Computed values

CsTlSnS3 in P-1, triclinic by r²SCAN+rVV10 -> electron density-of-states effective mass 2.3 m_0, effective conduction band density of states (300 K) 8.7e+19 cm⁻³, energy offset of the second conduction band from the first 0.33 eV, valence-band hole effective mass 1.6 m_0, DOS effective mass m*_DOS (holes) 1.6 m_0, effective density of states for holes at room temperature 5.1e+19 cm⁻³
Ba3GaI2 in C2/m, monoclinic by r²SCAN+rVV10 -> Ba–Ga nearest-neighbor distance 3.28 Å, Ba–I nearest-neighbor distance 3.50 Å
SrZn2N2 in P-3m1, trigonal by r²SCAN + SOC (remark: The undoped crystal's own electrons and holes change the coefficient by 10 μV/K or more up to 10¹⁸ per cm³ at 900 K, and the second set's often at heavier doping and lower temperature too. Those values hang on the gap, and on giving electrons and holes the same relaxation time. r2SCAN usually makes a gap too narrow. HSE06 gives these bands a gap of 1.65 eV) -> σ/τ (undoped, 600 K) 0.00055 ×10¹⁸ per Ω m s, σ/τ (undoped, 900 K) 0.021 ×10¹⁸ per Ω m s
Sr3CoRuO6 in C2/c, monoclinic by r²SCAN+U -> ΔE_hull 0.0 meV atom⁻¹, ρ 5.78 g/cm3
Sr2Pd4SnSi3 in P-4m2, tetragonal by r2SCAN meta-GGA (remark: metallic, and in good metals electrons carry most of the heat) -> K/μ 2.64, longitudinal sound velocity 4.68 km/s, shear wave velocity 2.35 km/s, vm 2.63 km/s, Debye temperature θD 291 K, minimum phonon thermal conductivity 0.72 W/m-K
Rb2CuFe(CN)6 in I4/mmm, tetragonal by r2SCAN meta-GGA -> ΔE_hull 141 meV atom⁻¹, atomisation energy per atom 5.34 eV/atom, ρ 2.71 g/cm3
Mg3ZnS4 in R-3m by HISS+SOC -> calculated Eg (direct) 3.762 eV
Zr6C5N in C2/m, monoclinic by r2SCAN meta-GGA -> bulk modulus K 237 GPa
C13H10F3N3O2 in P-1 by r²SCAN+rVV10 -> electron density-of-states effective mass 3.4 m_0, effective conduction band density of states (300 K) 1.6e+20 cm⁻³, energy offset of the second conduction band from the first 0.01 eV, valence-band hole effective mass 11 m_0, DOS effective mass m*_DOS (holes) 6.0 m_0, effective density of states for holes at room temperature 3.6e+20 cm⁻³
Ca3Pd2Al9 in Immm, orthorhombic by r2SCAN meta-GGA -> worst-axis ρ0λ 24.1 ×10⁻¹⁶ Ω m²
GaAl2As3 in Cc, monoclinic, point defect As_Ga by DD-RSH-CAM -> double donor level (1+/2+) above Ev 0.74 eV, double donor level (1+/2+) below Ec 1.42 eV, donor level (0/1+) above Ev 1.15 eV, donor level (0/1+) below Ec 1.01 eV, acceptor level (1-/0) above Ev 2.10 eV, acceptor level (1-/0) below Ec 0.06 eV
barium ytterbium niobate in Fm-3m, cubic by r²SCAN and HSE06 (remark: has imaginary modes) -> ε∞ 4.27, index of refraction 2.07, birefringence magnitude 0.000, sub-bandgap reflectance 0.121, electronic polarizability 18.4 Å³ per formula unit, ωLO,max 715 cm-1
Pt3Cu2 in P-3m1, trigonal by r2SCAN meta-GGA -> mean atoms-in-molecules (AIM) basin volume for Pt 16.2 Å^3, mean atoms-in-molecules (AIM) basin volume for Cu 10.8 Å^3
Ba4AgAuO6 in Cmcm, orthorhombic by r2SCAN meta-GGA -> ωLO,max 607 cm-1
Sc3Rh2Sn in P4/mmm, tetragonal by r2SCAN meta-GGA -> density of electronic states at εF 0.38 per eV per atom
Mg5SSeTe3 in R3m, rhombohedral by MACE-MPA-0+D3(BJ) (machine-learned potential) -> average volume per atom 29 Å³/atom
BaYFeO4 in Pnma, orthorhombic by r²SCAN+U -> effective density of states for holes at room temperature 1.6e+20 cm⁻³, ΔE to next VB (same spin) 0.00 eV, energy offset to the valence-band maximum of the other spin channel 0.21 eV
MgCdP4 in Pc, monoclinic by r2SCAN meta-GGA -> net magnetic moment μ 0.0 Bohr magnetons per atom
Sc3PdAl3Ge2 in P-62m, hexagonal by r2SCAN meta-GGA -> principal EFG component Vzz at the Sc site 0.39 ×10²¹ V/m², EFG asymmetry parameter η at the Sc site 0.21, absolute value of eQV_zz/h at the scandium nucleus 2.10 MHz, highest NQR transition frequency for Sc 0.447 MHz, principal EFG component Vzz at the Pd site -0.50 ×10²¹ V/m², EFG asymmetry parameter η at the Pd site 0.00
Co5Mn3O16 in Cm by r²SCAN+U -> second-order elastic constant C46 2.4 GPa
Ti2TaW3 in Cmmm, orthorhombic by DFT (PBEsol) -> electronic density of states near the Fermi level (within about 0.2 eV) 1.293 states/eV per atom, VRH shear modulus G 67.56 GPa, VRH Young's modulus 184.1 GPa, Poisson's ratio νH in the Hill approximation 0.362, polycrystalline P-wave velocity 4.652 km/s, vt (polycrystal) 2.163 km/s
Sn2S3Se in C2/m, monoclinic by HISS -> calculated Eg (direct) 1.814 eV
Ca2Al2Sn2O9 in Pbcn, Ca vacancy by r²SCAN with HSE06 band edges -> spectral width of the emission at room temperature (e⁻ capture, initial q = -1) 0.71 eV
MgRh3In2 in P-3m1, trigonal by r2SCAN meta-GGA -> L* 78, color coordinate a* -1, b* 3, chroma in the CIE L*a*b* colour space 3